At the r2SCAN+D3(BJ)-ATM level, La2PSe (R-3m) shows a conventional cell volume (hexagonal axes, Z = 3) of 334.3 Å³ and a volume per atom of 27.86 Å³.